DFT results

Calculations on MgTiIn<sub>2</sub> (P4/mmm) with r²SCAN yield an average interband dielectric loss factor ε″ over the 800–2500 nm band of 28.
With r2SCAN+U, we obtain for Ba<sub>3</sub>MnRu<sub>2</sub>O<sub>9</sub> (P-3m1) a largest on-site spin moment (sphere-integrated) of 4.10 Bohr magnetons.
With HSE, we obtain for the H<sub>i</sub> defect in Sr<sub>2</sub>Al<sub>6</sub>O<sub>11</sub> (Pnnm) a charge-state transition level (+1/-1) referenced to the VBM of 3.84 eV and a charge-state transition level (+1/-1) under the CBM of 2.11 eV.
Calculations on Pm-3m SrTiO3(100) on P4/nmm SnO(001) with r2SCAN+rVV10 yield an ideal work of separation of 0.55 J/m^2, a shortest nearest-neighbour distance across the interface of 3.11 Å and an interface dipole Δ of 0.86 eV.
Calculations on LaEuPo<sub>2</sub> (P4/mmm) (+2.25% shear strain between [001] and [100]) with r²SCAN yield a lowest zone-center optical phonon frequency (negative if imaginary) of 38.80 cm^-1.
Calculations on ZnBeSe2 (R3m) with r2SCAN shifted to the HSE06 gap yield a RI at 589 nm (polarization ⊥ c) of 2.49 and a refractive index along the c axis at 589 nm of 2.53.
With r2SCAN+SOC, we obtain for the Mn<sub>Cr</sub> defect in Nb<sub>3</sub>Cr (Fm-3m) (1 in 8) an average DOS within approximately ±0.4 eV of the Fermi level of 1.204 states/eV per atom.
Calculations on Cs<sub>4</sub>AuHCl<sub>2</sub> (P2/m) (+1.5% uniaxial strain along [010], other dimensions held) with optB86b-vdW yield a calculated minimum direct band gap of 2.357 eV.
With r2SCAN+rVV10, we obtain for SrSnSe2 (Pmc21) a nearest-neighbour bond length d(Sn–Se) of 2.61 Å and a nearest-neighbour bond length d(Sr–Se) of 3.11 Å.
Calculations on Sr2GdRuO6 (P21/c) with r²SCAN yield a total magnetic moment per atom of 0.0 μ_B/atom.
With r2SCAN+rVV10, we obtain for CaIn<sub>2</sub>Bi<sub>2</sub> (Cmcm) an absorption cross section per particle volume (C<sub>abs</sub>/V) for a small sphere immersed in water, 400 to 700 nm of 12 μm²/μm³ and an absorption cross section per particle volume (C<sub>abs</sub>/V) for a small sphere immersed in water, 700 to 1350 nm of 3.2 μm²/μm³.
Calculations on Sc<sub>5</sub>MgGa<sub>3</sub> (P6<sub>3</sub>/mcm) with r²SCAN (remark: the magnetic order is undecided) yield a max. atomic moment of 0.28 Bohr magnetons, a magnetisation μ<sub>0M</sub> of 0.09 T, a magnitude of the spin polarisation of the Fermi-level density of states of 66 % and an energy change from FM to the most stable non-FM ordering of -1 meV per magnetic atom.
Calculations on BaHf2O6Sr (R3, rhombohedral) (at 2.5 GPa) with DD-r2SCANH yield a calculated minimum direct band gap of 7.393 eV.
Calculations on the (110) surface of Na<sub>2</sub>Te (Fm-3m) (half a plane of Na<sub>2</sub>Te termination above Na<sub>2</sub>Te) with r2SCAN+rVV10 yield an occupied surface-state level above the bulk VBM of 0.25 eV and an isotropic part of the surface stress tensor (positive for tension) of 0.1 N/m.
With r²SCAN, we obtain for NiAl (P2<sub>1</sub>3) a density of states at the Fermi level of 0.27 per eV per atom.
Calculations on ZrAlSe (P4/nmm) (on the lattice of ZrGaSe) with r²SCAN yield a lowest zone-center optical phonon frequency (negative if imaginary) of 100.7 cm^-1.
Calculations on Ta<sub>2</sub>Pt<sub>3</sub>Se<sub>8</sub> (Pbam) with r²SCAN yield a mean net atomic charge of Pt from Bader analysis of -0.08 e, a mean net atomic charge of Ta from Bader analysis of 1.86 e and a mean net atomic charge of Se from Bader analysis of -0.43 e.
Calculations on Fe<sub>5</sub>RhAl<sub>6</sub> (Cmmm) with r²SCAN yield a C<sub>11</sub> of 280 GPa, a C<sub>12</sub> of 79.4 GPa, a C<sub>13</sub> of 107 GPa, a C<sub>22</sub> of 283 GPa, a C<sub>23</sub> of 108 GPa and a C<sub>33</sub> of 192 GPa.
Calculations on Ta<sub>2</sub>Nb<sub>4</sub>As<sub>3</sub>Bi<sub>3</sub> (Cm) with GGA-PBEsol yield an average DOS within approximately ±0.4 eV of the Fermi level of 0.408 states/eV per atom.
With r2SCAN+U, we obtain for CoSnTa<sub>2</sub>O<sub>8</sub> (Cmcm) a max. atomic moment of 2.62 Bohr magnetons, a magnetisation μ<sub>0M</sub> of 0.00 T and an energy change from FM to the most stable non-FM ordering of -7 meV per magnetic atom.
Calculations on Ta<sub>4</sub>Cr<sub>3</sub> (I4/mmm) with GGA-PBEsol yield an atomic volume of 15 Å³ per atom.
Calculations on the (10-11) surface of NaGdSe2 (R-3m) (ending in half a plane of Na over Se) with r2SCAN+rVV10 yield a shift of the outer Na atoms toward the vacuum, relative to the slab midplane of -0.27 Å.
Calculations on tetragonal GeO<sub>2</sub> (110) with a monoclinic CoGe (100) overlayer with r2SCAN+rVV10 yield a shortest nearest-neighbour distance across the interface of 1.91 Å and an interface dipole Δ of -1.17 eV.
With AM05, we obtain for MgHfPb<sub>2</sub>O<sub>6</sub> (F-43m) an E<sub>form</sub> of -1.6 eV/atom.